Simulation summary

Sr3Cr2TiO9 (C2, monoclinic) / r²SCAN+U / Ti rms displacement from equilibrium along a, ⟨u_a²⟩^(1/2), at 298 K 0.061 Å / root-mean-square displacement of titanium atoms along b at 298 K 0.057 Å / root-mean-square displacement of titanium along the c axis at 298 K 0.059 Å / O rms displacement from equilibrium along a, ⟨u_a²⟩^(1/2), at 298 K 0.082 Å / root-mean-square displacement of oxygen atoms along b at 298 K 0.081 Å / root-mean-square displacement of oxygen along the c axis at 298 K 0.081 Å
Sr4AlTaO8 (Cmmm, orthorhombic) / r2SCAN / Sr rms displacement from equilibrium along a, ⟨u_a²⟩^(1/2), at 298 K 0.082 Å / root-mean-square displacement of strontium atoms along b at 298 K 0.066 Å / root-mean-square displacement of strontium along the c axis at 298 K 0.081 Å / Al rms displacement from equilibrium along a, ⟨u_a²⟩^(1/2), at 298 K 0.057 Å / root-mean-square displacement of aluminum atoms along b at 298 K 0.071 Å / root-mean-square displacement of aluminum along the c axis at 298 K 0.057 Å
InSbTe2 (R3m, rhombohedral) / r²SCAN+rVV10 / root-mean-square displacement of indium along the c axis at 298 K 0.168 Å / rms thermal displacement of In atoms normal to the c axis at 298 K 0.165 Å / root-mean-square displacement of antimony along the c axis at 298 K 0.135 Å / rms thermal displacement of Sb atoms normal to the c axis at 298 K 0.130 Å / root-mean-square displacement of tellurium along the c axis at 298 K 0.132 Å / rms thermal displacement of Te atoms normal to the c axis at 298 K 0.126 Å
Ag4Bi2O5 (Pnna, orthorhombic) / r2SCAN / Ag rms displacement from equilibrium along a, ⟨u_a²⟩^(1/2), at 298 K 0.124 Å / root-mean-square displacement of silver atoms along b at 298 K 0.134 Å / root-mean-square displacement of silver along the c axis at 298 K 0.130 Å / Bi rms displacement from equilibrium along a, ⟨u_a²⟩^(1/2), at 298 K 0.101 Å / root-mean-square displacement of bismuth atoms along b at 298 K 0.106 Å / root-mean-square displacement of bismuth along the c axis at 298 K 0.109 Å
Sr5Bi2Te2S6 (P-3m1, trigonal) / r²SCAN+rVV10 / root-mean-square displacement of sulfur along the c axis at 298 K 0.098 Å / rms thermal displacement of S atoms normal to the c axis at 298 K 0.096 Å
Li6Pb2O7 (P-1, triclinic) / r2SCAN / Li rms displacement from equilibrium along a, ⟨u_a²⟩^(1/2), at 298 K 0.129 Å / root-mean-square displacement of lithium atoms along b at 298 K 0.137 Å / root-mean-square displacement of lithium along the c axis at 298 K 0.115 Å / Pb rms displacement from equilibrium along a, ⟨u_a²⟩^(1/2), at 298 K 0.081 Å / root-mean-square displacement of lead atoms along b at 298 K 0.068 Å / root-mean-square displacement of lead along the c axis at 298 K 0.077 Å
VWSe2S2 (P-6m2, hexagonal) / r²SCAN+rVV10 / root-mean-square displacement of sulfur along the c axis at 298 K 0.081 Å / rms thermal displacement of S atoms normal to the c axis at 298 K 0.073 Å
CaAsP (Pm, monoclinic) / r2SCAN / P rms displacement from equilibrium along a, ⟨u_a²⟩^(1/2), at 298 K 0.099 Å / root-mean-square displacement of phosphorus atoms along b at 298 K 0.086 Å / root-mean-square displacement of phosphorus along the c axis at 298 K 0.110 Å
AuCrTe4 (P2/m, monoclinic) / r²SCAN+rVV10 / Au rms displacement from equilibrium along a, ⟨u_a²⟩^(1/2), at 298 K 0.128 Å / root-mean-square displacement of gold atoms along b at 298 K 0.089 Å / root-mean-square displacement of gold along the c axis at 298 K 0.099 Å / Cr rms displacement from equilibrium along a, ⟨u_a²⟩^(1/2), at 298 K 0.095 Å / root-mean-square displacement of chromium atoms along b at 298 K 0.089 Å / root-mean-square displacement of chromium along the c axis at 298 K 0.099 Å
CsNiF3 (R-3m) / r²SCAN+U / root-mean-square displacement of cesium along the c axis at 298 K 0.125 Å / rms thermal displacement of Cs atoms normal to the c axis at 298 K 0.110 Å / root-mean-square displacement of nickel along the c axis at 298 K 0.079 Å / rms thermal displacement of Ni atoms normal to the c axis at 298 K 0.091 Å / root-mean-square displacement of fluorine along the c axis at 298 K 0.107 Å / rms thermal displacement of F atoms normal to the c axis at 298 K 0.113 Å
AgZnFeF6 (P-31c) / r²SCAN+U / root-mean-square displacement of fluorine along the c axis at 298 K 0.156 Å / rms thermal displacement of F atoms normal to the c axis at 298 K 0.137 Å
CaGeSeO6 (P-31c, trigonal) / r2SCAN / root-mean-square displacement of calcium along the c axis at 298 K 0.070 Å / rms thermal displacement of Ca atoms normal to the c axis at 298 K 0.084 Å / root-mean-square displacement of germanium along the c axis at 298 K 0.075 Å / rms thermal displacement of Ge atoms normal to the c axis at 298 K 0.056 Å / root-mean-square displacement of selenium along the c axis at 298 K 0.067 Å / rms thermal displacement of Se atoms normal to the c axis at 298 K 0.054 Å
Ca3BCNCl2 (Pnma, orthorhombic) / r2SCAN / Ca rms displacement from equilibrium along a, ⟨u_a²⟩^(1/2), at 298 K 0.096 Å / root-mean-square displacement of calcium atoms along b at 298 K 0.094 Å / root-mean-square displacement of calcium along the c axis at 298 K 0.099 Å / B rms displacement from equilibrium along a, ⟨u_a²⟩^(1/2), at 298 K 0.090 Å / root-mean-square displacement of boron atoms along b at 298 K 0.085 Å / root-mean-square displacement of boron along the c axis at 298 K 0.088 Å
MgSe2 (Pnnm) / r2SCAN / Mg rms displacement from equilibrium along a, ⟨u_a²⟩^(1/2), at 298 K 0.112 Å / root-mean-square displacement of magnesium atoms along b at 298 K 0.109 Å / root-mean-square displacement of magnesium along the c axis at 298 K 0.126 Å / Se rms displacement from equilibrium along a, ⟨u_a²⟩^(1/2), at 298 K 0.091 Å / root-mean-square displacement of selenium atoms along b at 298 K 0.095 Å / root-mean-square displacement of selenium along the c axis at 298 K 0.119 Å
Cu2MgSnSe4 (I-4, tetragonal) / r2SCAN / root-mean-square displacement of selenium along the c axis at 298 K 0.109 Å / rms thermal displacement of Se atoms normal to the c axis at 298 K 0.107 Å
BiMgCo3O8 (R-3m, rhombohedral) / r²SCAN+U / root-mean-square displacement of oxygen along the c axis at 298 K 0.071 Å / rms thermal displacement of O atoms normal to the c axis at 298 K 0.065 Å